DFT results

- Sr2ZnWO6 (P21/c), Fe on Zn's site: r²SCAN with HSE06 band edges (remark: further charges may be stable; The perfect crystal gains by a distortion that a defect or a carrier set off in another calculation, so it is probably unstable at 0 K, and these numbers are for the undistorted form) emission bandwidth at 300 K for hole capture by a center of charge 0 0.59 eV
- amorphous Hf81Ba19 oxide: r²SCAN+rVV10 (remark: a learned potential made the glass) mass density 8.37 g/cm³